Rb2Sb2Si in Ibam, No. 72 by HSE06 → volume of the conventional unit cell 792.1 Å³, number of formula units Z 4
SnGe2 in P3m1 by GFN1-xTB (tight binding) → unit cell volume (Z = 4) 325.3 Å³
indium antimonide in Cmcm, No. 63 by PET-OMat-S (machine-learned potential) → volume of the unit cell 706.2 Å³, number of formula units Z 12
Al5Ga3Sr2 in P2, No. 3 by PBEsol → cell volume 213.7 Å³, number of formula units Z 1
rubidium dititanate in C2/m, No. 12 by r2SCAN → unit cell volume (Z = 4) 688.7 Å³
AuIn2Sb3 in P-3m1, No. 164 by r2SCAN+SOC → volume of the conventional unit cell (6 atoms) 159.9 Å³
SrI2·2H2O in C2/c by r2SCAN → volume of the conventional unit cell 624.6 Å³, number of atoms in the cell 36
HfNb2S6 in P-31m, No. 162 by vdW-DF-cx → volume of the conventional unit cell (Z = 1) 175.2 Å³
MoTa2 in P4/mmm, No. 123 by optB88-vdW → cell volume 103.5 Å³, number of atoms in the cell 6
Gd2O10Th2U in C2/m, No. 12 by r2SCAN → conventional cell volume 408.0 Å³, number of atoms in the cell 30
Hg2ClI in I4mm by rev-vdW-DF2 → volume of the unit cell 260.8 Å³, number of formula units Z 2, volume per atom 32.60 Å³
AgLi2Sb in Cmcm, No. 63 by r2SCAN → unit cell volume 331.4 Å³, number of formula units Z 4